PBEsol+SOC gives cubic Ca3CoO6 in Fm-3m (remark: another spin order may be lower) a magnetic moment of 3.00 μB per formula unit.